Computed values

LaPdZn (Pnma) by r²SCAN -> N(E) within ~0.4 eV of E$_F$ 0.640 states/eV per atom
Tl$_2$NpGeS$_4$ (P2/m) by r2SCAN+rVV10 -> average volume per atom 25.2 Å3/atom
MgB12, sheet by DFT-LDA (remark: doubtful) -> N(E) within ~0.2 eV of E$_F$ 0.527 states/eV per atom
SrHf$_4$(PO$_4$)$_6$ (R$\bar{3}$) by r²SCAN -> bulk modulus −V(∂P/∂V) 61.0 GPa